DFT results

[r²SCAN] Y2Mo4O15 in P21/c: electron effective mass at 4° from the normal to the ab plane = 3.3 m_e, electron effective mass along [010] = 4.3 m_e, me* at 4° from a = 8.5 m_e
[r2SCAN+D3(BJ)] Hf2ZrS3Se3 in P3m1: directional harmonic mean hole mass ⟨1/mh*⟩⁻¹ = 0.285 m_e
[r²SCAN] half-Heusler MgNiSb in F-43m: square root of the per-axis mean-square displacement (MSD) of Mg at 298 K = 0.091 angstrom, square root of the per-axis mean-square displacement (MSD) of Ni at 298 K = 0.082 angstrom, square root of the per-axis mean-square displacement (MSD) of Sb at 298 K = 0.073 angstrom
[r²SCAN] D023 hafnium trialuminide (114) in I4/mmm: E_surf = 1.49 J m⁻²
[r2SCAN+U] InGeWO6 in P42nm: Néel point = 23 K, molecular-field ordering temperature = 31 K, paramagnetic Curie–Weiss temperature = -34 K, magnon energy bandwidth = 17 meV, maximum magnon propagation speed = 12 km s⁻¹, spin-wave velocity along the slowest direction = 5.3 km s⁻¹
[r²SCAN] YPdGa in Pnma: temperature coefficient of resistivity at 300 K = 0.35 % per K, ρ(77 K) = 8.7 μΩ cm, 8 nm wire resistivity at 300 K along the best of three axes = 49 μΩ cm, current-weighted carrier mean free path ℓ (300 K) = 4.0 nm, Drude momentum relaxation time at 300 K = 7.7 fs, electronic thermal conductivity LσT at 300 K (Wiedemann–Franz) = 17 W/(m K)
[r²SCAN] karrooite (MgTi2O5) in Cmcm: electron effective mass along a = 0.98 m_e, electron mass parallel to the c-axis = 2.8 m_e
[r²SCAN] YbHfRh2 in P4/mmm: average net Bader charge per Yb atom = 1.31 e, average net Bader charge per Hf atom = 1.68 e, average net Bader charge per Rh atom = -1.49 e